formula; space group; case; method; remark; result; experimental value
amorphous Si4O5N2; -; C on O's site, mean over sites, Fermi level at the valence band's top, against graphite and O2 molecules; DFT (r2SCAN); "the same calculation in HSE06 failed its lab check in oxides; a learned potential made the glass"; "defect formation energy E_f in the +2 charge state 7.37 eV; defect formation energy E_f in the +1 charge state 7.27 eV; defect formation energy E_f in the 0 charge state 8.10 eV; defect formation energy E_f in the -1 charge state 10.27 eV; defect formation energy E_f in the -2 charge state 13.70 eV"; -
B3 zinc monoxide; -; temperature: 300; DFT (r2SCAN); -; "κ_L along c at 300 K (r2SCAN-BTE) 53.15 W m-1 K-1; r2SCAN gain in phonon thermal conductivity at 300 K with all elements monoisotopic 12.4 %"; ZnO (P63mc): thermal conductivity = 54 W/(m K) (single crystal, along c, 300 K)
Ca2PF; Pmmn; -; DFT-PBEsol; -; "lowest zone-center optical phonon frequency (negative if imaginary) 95.32 1/cm; directionally averaged lattice thermal conductivity κ_L at 300 K 6.031 W m-1 K-1; Tr(κ_L)/3 at 300 K with zero isotopic mass variance 6.097 W m-1 K-1"; -
orthorhombic BaTiO3(010)/orthorhombic LaCrO3(100) stack; -; -; r2SCAN+rVV10; -; "work per unit area to separate the interface into two free surfaces 3.32 J/m^2; shortest nearest-neighbor distance across the interface 1.97 Å; interface dipole potential -0.04 eV"; -